First-principles data

With DFT-r2SCAN, we obtain for WMo₂Ta (space group P4/mmm) a density of states within about 0.2 eV of the Fermi energy of 0.432 states/eV per atom, a Fermi velocity averaged over the Fermi surface of 7.505 10⁵ m/s, a VRH shear modulus G of 120.7 GPa, a VRH Young's modulus of 314.9 GPa, an elastic modulus C11 of 475.6 GPa and an elastic modulus C12 of 167.5 GPa.
With BEEF-vdW, we obtain for CuZn₂AlTe₄ (space group I4̄2m) a magnetization M of 0.00 μB/atom.
With DFT-r2SCAN, we obtain for NaBa₃Nd₃Si₆O₂₀ (space group Ama2) a m_e* along b of 0.51 m_e, a conduction-band effective mass along c of 0.51 m_e and an electron effective mass along a of 0.52 m_e.
Calculations on CaMg₉Ag₃ (space group C2/m) with DFT-r2SCAN yield a second-order elastic constant C46 of -0.8 GPa.
Calculations on the Fm3̄m CsF(100)/Pm3̄m BaSnO₃(100) interface with r²SCAN+rVV10 with HSE06 band edges yield a hole barrier from CsF into BaSnO₃ of -2.34 eV and an electron barrier from BaSnO₃ into CsF of 2.42 eV.
Calculations on CB electrons in MgHgS₂ (space group P3m1) with r²SCAN+SOC yield an absolute Seebeck coefficient S(T = 900 K) at doping level N = 1e+18 cm⁻³ of -407 μV K⁻¹, an absolute Seebeck coefficient S(T = 900 K) at doping level N = 1e+19 cm⁻³ of -219 μV K⁻¹ and an absolute Seebeck coefficient S(T = 900 K) at doping level N = 1e+20 cm⁻³ of -80 μV K⁻¹.
With DFT-r2SCAN, we obtain for the (111) surface of monoclinic BaBiO3 (space group C2/m) (ending in O over O and O) a directionally averaged tensile surface stress of 0.0 N/m.
With r²SCAN shifted to the HSE06 gap, we obtain for Sr₂(NO₃)(OH)₃ (space group P6̄2m) a refractive index perpendicular to the c axis at 589 nm of 1.71 and a RI at 589 nm (along c) of 1.57.
Calculations on Ag₃Au₃In (space group Cm) with DFT-r2SCAN yield a Fermi velocity (RMS average) of 12.27 10⁵ m/s.
With TASK, we obtain for Li₃H₂F (space group P3̄m1) a m_e* of 0.56 m_e.
With DFT-HSE06, we obtain for Zr₄B₂TeSe (space group P6̄m2) (on the lattice of Zr4C2TeSe) a density of states within about 0.2 eV of the Fermi energy of 0.388 states/eV per atom.
With r²SCAN+rVV10, we obtain for TlBiMgBr₆ (space group P3̄1c) a main component V_zz of the EFG tensor at Tl of -1.32 ×10²¹ V/m², an EFG asymmetry (Tl) of 0.00, a main component V_zz of the EFG tensor at Bi of 0.64 ×10²¹ V/m², an EFG asymmetry (Bi) of 0.00, a modulus of the bismuth nuclear quadrupole coupling e²Qq/h of 6.58 MHz and a highest nuclear quadrupole resonance frequency of bismuth of 1.10 MHz.
With r²SCAN+rVV10 with HSE06 band edges, we obtain for a Ga-on-Ge substitution in Ge₂SeS (space group P2₁/m) (site 2e at 0.36 0.25 0.88, in the growth that favours it most) a formation energy E_f of the defect with charge 0 for a Fermi level at the top of the valence band of 1.10 eV and a formation energy E_f of the defect with charge -1 for a Fermi level at the top of the valence band of 1.57 eV.
Calculations on Au4In (space group Imma) with DFT-r2SCAN yield a heat of formation of -0.10 eV/atom.
Calculations on Rh₂Pd₁₃ (space group P1̄) with DFT-r2SCAN yield a 4d-projected local density of states at the Fermi level per eV per rhodium atom of 1.10 and a 4d-projected local density of states at the Fermi level per eV per palladium atom of 0.87.
With DFT-HSE06, we obtain for C13H12O2S2 (space group P21) a calculated band-gap energy of 3.58 eV.